[PBE+U] AgVS2O8 (C2/m): total magnetic moment = 2.00 μB per formula unit
[GGA-PBEsol] AlCuCo2 (C2/c, monoclinic) (remark: another spin order may be lower): magnetic moment = 2.06 μB/formula unit
[GGA-PBE] NiCo2Fe (C2/m, monoclinic) (remark: another spin order may be lower): total magnetic moment = 6.59 μB per formula unit
[r²SCAN] OsFePbSrO6 (P1, triclinic): total spin moment = 0.00 μB per formula unit
[r2SCAN+rVV10] Ce4C2Br5 (Immm, orthorhombic): magnetic moment = 4.54 μB/formula unit
[r²SCAN] IrHgF6 (R-3, rhombohedral): total spin moment = 0.00 μB/formula unit
[HSE] ScCsBr4 (P21/c, monoclinic): net moment = 0.00 μB/formula unit
[r2SCAN+rVV10] KSbSe2 (P-1, triclinic): total spin moment = 0.00 μB per formula unit
[HSE06+D3] Zn4MgO5 (P3m1, trigonal): total magnetic moment = 0.00 μB/formula unit
[GGA-PBEsol] WCo5PtAl (Amm2) (remark: another spin order may be lower): total spin moment = 3.02 μB/formula unit
[r²SCAN] KIF4 (I4/mcm, tetragonal): total magnetic moment per formula unit = 0.00 μB
[revTPSS] WCoSr2O6 (Fm-3m, cubic) (remark: another spin order may be lower): magnetic moment = 3.00 μB per formula unit
[r2SCAN+U] FeRbCl3 (C2/c, monoclinic): net magnetic moment = 0.00 μB/formula unit
[r²SCAN] TcMo7 (Im-3m, cubic): magnetic moment = 0.00 μB/formula unit
[HSE] LiMg5NbO8 (Immm): magnetic moment = 0.00 μB/formula unit
[GGA-PBEsol] HfZr2TiHg4 (P4/mmm): magnetic moment = 0.00 μB/formula unit